| crystal | space group | functional | sunlight absorbed by an opaque piece [%] | daylight through a 10 nm film [%] | width of hyperbolic range [eV] | mean interband ε2 from 800 to 2500 nm |
|---|---|---|---|---|---|---|
| YAlSi | I41md | r²SCAN | 44 | 24 | 0.00 | 42 |